Simulation summary

crystal & symmetry & functional & result \\
\hline
BaSrPtBr & P21/m & DFT (PBEsol) & calculated energy gap 0.0 eV \\
CuNiF$_{6}$ & No. 148 & r2SCAN meta-GGA & shear modulus of elasticity 23 GPa; modulus of elasticity 60 GPa \\
V$_{2}$CrB$_{2}$ & No. 127 & r²SCAN + spin-orbit coupling & anisotropy constant K -0.19 MJ/m³; MCA energy -0.055 meV per magnetic atom \\
Hf-terminated orthorhombic perovskite-type SrHfO$_{3}$(010) covered by Al(111) & - & r²SCAN+rVV10 with HSE06 band edges & n-type Schottky barrier height 1.96 eV \\